SrLiP [P-6m2]
functional: rMS-RPBEl
volume: 23.2 Å³ per atom

amorphous Sn₀.₄₇Zn₀.₃₉In₀.₀₈Ge₀.₀₆O₁.₅₇
functional: r²SCAN+rVV10
remark: a learned potential made the glass
electronic dielectric constant: 4.20
static dielectric constant: 14.4